Simulation summary

[r2SCAN meta-GGA] WFeP (Pnma): degree of elongation of the equilibrium particle shape = 1.13, flatness of the equilibrium crystal shape = 1.02, percentage of total facet area from the dominant form in the equilibrium morphology = 73 %, Wulff-shape surface energy Σγ_hkl A_hkl/ΣA_hkl = 1.759 J/m^2, formation energy of a 5-nanometer particle = -0.107 eV/atom, Wadell sphericity of the Wulff polyhedron = 0.89